Simulation summary

Calculations on Cu2GaAlTe4 (I-4) with r2SCAN+rVV10 yield a first-neighbor distance r(Cu–Te) of 2.56 Å, a first-neighbor distance r(Al–Te) of 2.63 Å and a first-neighbor distance r(Ga–Te) of 2.64 Å.

Calculations on Ba2CePaO6 (Fm-3m) with r2SCAN meta-GGA yield a first-neighbor distance r(Pa–O) of 2.17 Å, a first-neighbor distance r(Ce–O) of 2.33 Å and a first-neighbor distance r(Ba–O) of 3.18 Å.

Calculations on KYGeS3 (P2_1/m) with r2SCAN+rVV10 yield a first-neighbor distance r(Ge–S) of 2.31 Å, a first-neighbor distance r(Y–S) of 2.69 Å and a first-neighbor distance r(K–S) of 3.18 Å.

With r2SCAN meta-GGA, we obtain for YFe6Ge6 (P6/mmm) a Ge–Ge nearest-neighbor distance of 2.51 Å, a first-neighbor distance r(Fe–Ge) of 2.52 Å and a first-neighbor distance r(Y–Ge) of 2.83 Å.

Calculations on ScRu6P4 (P-6m2) with r2SCAN meta-GGA yield a first-neighbor distance r(Ru–P) of 2.29 Å and a first-neighbor distance r(Sc–P) of 2.87 Å.

With r2SCAN+rVV10, we obtain for W3Te2Se2S2 (P3m1) a first-neighbor distance r(W–S) of 2.44 Å, a first-neighbor distance r(W–Se) of 2.54 Å and a first-neighbor distance r(W–Te) of 2.69 Å.

Calculations on Sr2Pd3CuSn4 (P-4m2) with r2SCAN meta-GGA yield a first-neighbor distance r(Cu–Sn) of 2.65 Å, a first-neighbor distance r(Pd–Sn) of 2.65 Å and a first-neighbor distance r(Sr–Pd) of 3.50 Å.

Calculations on Sr2Au4ZnGa3 (P-4m2) with r2SCAN meta-GGA yield a first-neighbor distance r(Au–Ga) of 2.57 Å, a first-neighbor distance r(Au–Zn) of 2.62 Å and a first-neighbor distance r(Sr–Zn) of 3.44 Å.